C₁₀H₁₀Br₂N₆O₂Zn in #11 was studied in r²SCAN+rVV10, where its E_hull equals 192 meV per atom, its energy of cohesion equals 4.77 eV/atom and its calculated density equals 2.27 g cm⁻³.